* CuAg6Sb2 (#189): r2SCAN meta-GGA cell volume (Z = 1) 177.1 Å³
* ZrIr4Be (#139): r2SCAN meta-GGA cell volume 334.1 Å³, number of atoms in the cell 24
* parawollastonite-type CdSiO3: vdW-DF2 cell volume (Z = 12) 820.2 Å³
* KNaSe (#216): DFT (PBEsol) cell volume (Z = 4) 379.8 Å³, volume per atom 31.65 Å³
* FeMnPtPd2Ni3 (Pm): DFT (PBEsol) cell volume 101.6 Å³, number of formula units Z 1
* rock-salt BaTe (Fm-3m): PET-OMat-S (machine-learned potential) cell volume 356.5 Å³, number of formula units Z 4
* LaPt2As (#122): r2SCAN-L cell volume 399.8 Å³, number of atoms in the cell 16, volume per atom 24.99 Å³
* AgCdScSe3 (#8): r2SCAN meta-GGA cell volume (Z = 2) 337.0 Å³